r2SCAN+rVV10 run on Ba2CrS4 in Pnma finished: Pugh's ratio B/G = 2.12, longitudinal sound velocity = 4.04 km s⁻¹, transverse wave speed cT = 2.17 km s⁻¹, average speed of sound = 2.43 km s⁻¹, θD = 244 K, minimum lattice thermal conductivity = 0.53 W/(m K)
r²SCAN run on Al₂FePd in P4/mmm, No. 123 (remark: metallic, and in good metals electrons carry most of the heat) finished: Pugh's ratio B/G = 1.56, longitudinal sound velocity = 6.30 km s⁻¹, transverse wave speed cT = 3.70 km s⁻¹, average speed of sound = 4.10 km s⁻¹, θD = 519 K, minimum lattice thermal conductivity = 1.4 W/(m K)
r²SCAN run on As₃Sc₈Se₄ in C2/m, No. 12 (remark: metallic, and in good metals electrons carry most of the heat) finished: Pugh's ratio B/G = 1.56, longitudinal sound velocity = 5.74 km s⁻¹, transverse wave speed cT = 3.38 km s⁻¹, average speed of sound = 3.74 km s⁻¹, θD = 403 K, minimum lattice thermal conductivity = 0.91 W/(m K)
r²SCAN run on Ir₂Nb₃Pd in P4/mmm, No. 123 (remark: metallic, and in good metals electrons carry most of the heat) finished: Pugh's ratio B/G = 2.46, longitudinal sound velocity = 5.31 km s⁻¹, transverse wave speed cT = 2.72 km s⁻¹, average speed of sound = 3.05 km s⁻¹, θD = 361 K, minimum lattice thermal conductivity = 0.94 W/(m K)
r²SCAN run on Ga₂Mg in Pbam, No. 55 (remark: metallic, and in good metals electrons carry most of the heat) finished: Pugh's ratio B/G = 3.28, longitudinal sound velocity = 4.19 km s⁻¹, transverse wave speed cT = 1.95 km s⁻¹, average speed of sound = 2.20 km s⁻¹, θD = 247 K, minimum lattice thermal conductivity = 0.64 W/(m K)
r²SCAN run on Ga₄Pt₂RhSr in R3̄m, No. 166 (remark: metallic, and in good metals electrons carry most of the heat) finished: Pugh's ratio B/G = 2.72, longitudinal sound velocity = 3.72 km s⁻¹, transverse wave speed cT = 1.85 km s⁻¹, average speed of sound = 2.07 km s⁻¹, θD = 234 K, minimum lattice thermal conductivity = 0.59 W/(m K)
r²SCAN run on MnSiV₂ in Ama2, No. 40 (remark: metallic, and in good metals electrons carry most of the heat) finished: Pugh's ratio B/G = 1.11, longitudinal sound velocity = 7.22 km s⁻¹, transverse wave speed cT = 4.62 km s⁻¹, average speed of sound = 5.08 km s⁻¹, θD = 659 K, minimum lattice thermal conductivity = 1.7 W/(m K)
r²SCAN run on ZnPt(CN)6 in Fm-3m finished: Pugh's ratio B/G = 4.56, longitudinal sound velocity = 5.66 km s⁻¹, transverse wave speed cT = 2.33 km s⁻¹, average speed of sound = 2.64 km s⁻¹, θD = 284 K, minimum lattice thermal conductivity = 0.75 W/(m K)
r²SCAN run on NOSe₂Y₃ in C2/m, No. 12 finished: Pugh's ratio B/G = 1.74, longitudinal sound velocity = 5.22 km s⁻¹, transverse wave speed cT = 2.98 km s⁻¹, average speed of sound = 3.31 km s⁻¹, θD = 358 K, minimum lattice thermal conductivity = 0.82 W/(m K)
r2SCAN+rVV10 run on MnGe2Se4 in R-3m (remark: metallic, and in good metals electrons carry most of the heat) finished: Pugh's ratio B/G = 1.88, longitudinal sound velocity = 3.60 km s⁻¹, transverse wave speed cT = 2.01 km s⁻¹, average speed of sound = 2.23 km s⁻¹, θD = 238 K, minimum lattice thermal conductivity = 0.54 W/(m K)
r²SCAN run on MgHfWO6 in P42nm finished: Pugh's ratio B/G = 1.95, longitudinal sound velocity = 6.35 km s⁻¹, transverse wave speed cT = 3.50 km s⁻¹, average speed of sound = 3.90 km s⁻¹, θD = 515 K, minimum lattice thermal conductivity = 1.5 W/(m K)